DFT results

Y2Ti2Ge2N [I4/mmm] was studied in r²SCAN, where its longitudinal sound velocity equals 5.67 km/s.